First-principles data

r2SCAN meta-GGA run on Cd₃Se₂Te₄Zn₃ [Cm] finished: mean distance from Se to its 4 nearest neighbours = 2.612 Å
r2SCAN meta-GGA run on ordered Hg₀.₂₅Mg₀.₇₅Te₀.₅Se₀.₅ [Amm2] finished: mean distance from Se to its 4 nearest neighbours = 2.635 Å